Calculated properties

With r2SCAN, we obtain for W3SiP2 (Amm2) a volumetric mass density of 12.13 g cm⁻³, an energy relative to the most stable decomposition products of 57 meV per atom, a cohesive energy of the solid of 6.20 eV per atom and a DOS at EF of 0.46 per eV per atom.